DFT results

At the DFT-r2SCAN level, Ce3NiPt2In3 intermetallic (#189) shows a magnetic moment at the Ce site of 0.86 μB. According to DFT-r2SCAN, CuNbS2 (copper niobium sulfide) (#186) has a K_0 of 129 GPa. At the HSE06 with r2SCAN's spin-orbit shift level, a WTe2/WSeTe van der Waals heterostructure shows a calculated band gap E_g of the bottom layer of 1.493 eV and a calculated band gap E_g of the top layer of 1.139 eV. At the DFT-r2SCAN level, Li4PuO4 (lithium plutonium oxide) (#12) shows a formation energy relative to the convex hull of 98 meV atom⁻¹, an E_coh per atom of 4.74 eV per atom, a theoretical density of 5.29 g/cm3 and a spin-orbit-corrected formation energy per atom of -2.431 eV per atom. According to r2SCAN + SOC, ScRhO3 (scandium rhodium oxide) (#62) has a valence-band spin-splitting energy of 0.00 meV, a valence-band spin-splitting constant of 0.00 eV Å, a conduction-electron spin splitting of 0.00 meV and a conduction band spin splitting parameter α_c of 0.00 eV Å. At the DFT-HSE06 level, Zr4RhIn intermetallic (#123) shows an E_form of -0.49 eV per atom. At the DFT-r2SCAN level, CeAm2N3 (cerium americium nitride) (#71) shows a density of states at the Fermi level with spin-orbit coupling of 1.21 per eV per atom. At the r2SCAN+rVV10 level, NbCrSe4S (#11) (T = 600 K) shows a cubic anharmonicity of the forces at classical thermal amplitudes as a percentage of the harmonic term of 24, a four-phonon percentage of the total scattering rate of heat-carrying phonons of 8 and a Wigner coherence term as a percentage of total κ_L of 5. According to r2SCAN+rVV10 with HSE06 band edges, substitutional I on the Se site (ISe) in RbBSe3 (#14) (4e (0.04, 0.69, 0.86)) has a zero-phonon line for electron capture in charge state 0 of 1.13 eV, an E_rel (e⁻ capture at q = 0) of 0.67 eV, an average phonon energy ⟨ħω⟩ for electron trapping at a defect of charge 0 of 29 meV, a lower limit of the Huang-Rhys parameter for electron capture at q = 0 of 23.5 and a classical electron capture barrier for charge state 0 of 0.08 eV. According to DFT-r2SCAN, LiUO5B (#14) has an elastic stiffness constant C46 of -0.5 GPa. At the r2SCAN+rVV10 level, C10H8BiCl3N2 (#2) shows a K_0 of 20 GPa. At the r2SCAN+rVV10 level, MgLuPt2Al2 intermetallic (#164) (in the MgLaPt2Al2 lattice) shows an electronic density of states near the Fermi level (within about 0.2 eV) of 0.474 states/eV per atom. At the DFT-r2SCAN level, ordered InP0.6As0.4 (#12) shows an electronic density of states near the Fermi level (within about 0.4 eV) of 0.464 states/eV per atom. According to r2SCAN + SOC, electrons in HgTe (F-43m) (remark: The undoped crystal's own electrons and holes change the coefficient by 10 μV/K or more up to 10¹⁸ per cm³ at 300 K, up to 10¹⁹ at 600 K and up to 10¹⁹ at 900 K, and the second set's often at heavier doping and lower temperature too. Those values hang on the gap, and on giving electrons and holes the same relaxation time. r2SCAN can close a real gap. HSE06 gives these bands no gap) has a (S²σ/τ)_max at T = 300 K of 1.1 ×10¹⁰ W/(m K² s), a (S²σ/τ)_max at T = 600 K of 4.0 ×10¹⁰ W/(m K² s) and a (S²σ/τ)_max at T = 900 K of 15 ×10¹⁰ W/(m K² s). At the DFT-r2SCAN level, SrAg6Al2 (P4/mmm) shows a cell volume per atom of 20.1 Å^3/atom. At the vdW-DF3-opt2 level, cubic BaSnO3 (Pm-3m) shows an E_form of -2.42 eV per atom. At the r2SCAN+rVV10 level, C10H14N2O6S2 (#14) shows an abs(C_Q) for S of 1.78 MHz and a highest nuclear quadrupole resonance frequency of sulfur of 0.965 MHz. According to GW (G₀W₀@r2SCAN), rhombohedral tungsten disulphide has a calculated band-gap energy of 1.58 eV. Experimentally, WS2 (R3m) has an optical gap of 2.07 eV (3R). According to DFT-r2SCAN, a (1 0 3) slab of V4Zn intermetallic (#139) has a specific surface energy of 2.25 J m⁻². According to SevenNet-l3i5 (machine-learned potential), LaSmMn2Ga2 intermetallic (#99) (superlattice period 1 + 1) has a Debye temperature Θ_D from the average sound velocity of 174.9 K. At the r2SCAN+U level, Ni2MnF6 (nickel manganese fluoride) (#162) shows a net magnetization of 0.11 μ_B/atom. According to DFT-r2SCAN, LaZrP2 (R-3m) has a bare conduction-electron plasma energy E_p of 4.53 eV, a lowest principal unscreened plasma frequency of 4.34 eV, an energy of the lowest plasmon mode of 16.19 eV, a solar absorptivity of the opaque material of 57 %, a daylight transmission at 10 nm thickness of 38 % and a spectral width of the hyperbolic regime of 0.00 eV. At the r2SCAN+U level, Ac2CuPdO6 (actinium copper palladium oxide) (#14) shows a per-atom electron population of the occupied Ac(5f) states of 0.4, a mean energy of the filled actinium 5f states measured from the valence band edge of -2.50 eV, a per-atom electron population of the occupied O(2p) states of 4.8 and a mean energy of the filled oxygen 2p states measured from the valence band edge of -2.38 eV. According to DFT-HSE06, a vacancy on the Si sublattice (VSi) in 2H-carborundum (#186) has a (+2/+1) thermodynamic transition level above the valence band edge of 1.29 eV, a (+2/+1) thermodynamic transition level below the conduction band edge of 1.88 eV, a (+1/−1) thermodynamic transition level above the valence band edge of 1.92 eV, a (+1/−1) thermodynamic transition level below the conduction band edge of 1.24 eV, a (−1/−2) thermodynamic transition level above the valence band edge of 2.35 eV and a (−1/−2) thermodynamic transition level below the conduction band edge of 0.81 eV.